DFT results

titanium vanadium chloride (TiVCl$_6$) [P-31m] by HSE06 => calculated E$_g$ (direct) 1.49 eV
gallium aluminum oxide (Ga$_4$Al$_2$O$_9$) [P-3c1] by GW (G0W0@r²SCAN) => calculated E$_g$ (direct) 6.60 eV, Z$_{VBM}$ 0.80, Z(CBM) 0.85, calculated band gap with SOC 6.43 eV, calculated min. direct gap (incl. SOC) 6.59 eV
CaRhF5 [C2/c] by HSE06 => calculated E$_g$ (direct) 3.12 eV, calculated band gap with SOC 3.10 eV
I1 K1 O3 [R3] by HSE06 => calculated E$_g$ (direct) 4.13 eV, calculated band gap with SOC 3.90 eV, calculated min. direct gap (incl. SOC) 3.90 eV; vs experiment: I1 K1 O3 (P1): optical gap = 4.02 eV (single crystal, 298 K, optical absorption edge)
cesium potassium sodium chloride (CsKNaCl$_3$) [P2$_1$/m] by r²SCAN+rVV10 => calculated E$_g$ (direct) 5.27 eV
BaNdFe2O5 [P4/mmm] by HSE06 (remark: 4f levels left out) => calculated E$_g$ (direct) 1.62 eV
Lu2ZnSe4 [Pnma] by HSE06 => calculated E$_g$ (direct) 2.67 eV, calculated band gap with SOC 2.51 eV
Ag1 H1 Se1 [Aem2] by HSE06 => calculated E$_g$ (direct) 2.38 eV, calculated band gap with SOC 1.73 eV
Na2Ba6Nb2O9(PO4)2 [P-3m1] by HSE06 => calculated E$_g$ (direct) 4.68 eV, calculated band gap with SOC 4.67 eV
strontium tin selenide (Sr$_3$SnSe$_4$) [P4/mmm] by HSE06 => calculated E$_g$ (direct) 1.02 eV, calculated band gap with SOC 0.94 eV, calculated min. direct gap (incl. SOC) 0.96 eV
cubic perovskite KNiF$_3$ by rev-vdW-DF2 => calculated E$_g$ (direct) 1.44 eV; vs experiment: band gap = 6.2 eV (cubic perovskite, approximate value)
lutetium bromide (LuBr$_3$) [C2/m] by HSE06 => calculated E$_g$ (direct) 5.08 eV, calculated band gap with SOC 4.89 eV, calculated min. direct gap (incl. SOC) 5.03 eV
C$_{12}$H$_{12}$Cl$_2$N$_4$O$_4$Pd [Cc] by HSE06 => calculated E$_g$ (direct) 3.20 eV, calculated band gap with SOC 3.11 eV
B2 Ba1 O4 [Imma] by HSE06 => calculated E$_g$ (direct) 6.96 eV, calculated band gap with SOC 6.85 eV; vs experiment: B2 Ba1 O4 (R3c): band gap = 6.2 eV (direct)
strontium vanadium fluoride (Sr$_2$VF$_6$) [P2$_1$/c] by HSE06 => calculated E$_g$ (direct) 3.81 eV
Ag1 C2 La1 O6 [C2/c] by GW (G0W0@r²SCAN) => calculated E$_g$ (direct) 6.03 eV, Z$_{VBM}$ 0.79, Z(CBM) 0.84, calculated band gap with SOC 5.97 eV, calculated min. direct gap (incl. SOC) 6.00 eV